r²SCAN+rVV10 gives CH7F5N4Zr (Pnma, No. 62) a formation energy of -1.49 eV/atom.
LDA predicts that ordered GeS0.5Se1.5 (Cm, No. 8) (remark: doubtful: it includes the strain energy of another functional's geometry) has a formation energy of -0.20 eV/atom.
r2SCAN gives ZrZnSi (P-6m2, No. 187) a formation energy of -0.59 eV/atom.
MS2 predicts that SrMg2Te3 (P-3m1) (remark: doubtful: it includes the strain energy of another functional's geometry) has a formation energy of -1.17 eV/atom.
r²SCAN+rVV10 gives MgZn2Se3 (Cc, No. 9) a formation energy of -1.02 eV/atom.
r²SCAN+U gives Ca3ZnCoO6 (R-3c, No. 167) a formation energy of -2.42 eV/atom.
r2SCAN predicts that YWP3 (Cmcm, No. 63) has a formation energy of -0.44 eV/atom.
PET-MAD-S 1.6 (machine-learned potential) gives Pd4Cu3Ge (I4/mmm, No. 139) a formation energy of -0.26 eV/atom.